crystal  symmetry  theory  result
hexagonal WNpUB$_{6}$  P6mm  r2SCAN  theoretical density 12.89 g/cc; ΔE vs. competing phases 59 meV/atom; cohesive energy (E$_{coh}$) 6.62 eV/atom; DOS at E$_{F}$ 0.55 per eV per atom
tetragonal SnCdTl$_{2}$Se$_{4}$  I-42m  r2SCAN  electronic dielectric constant 8.49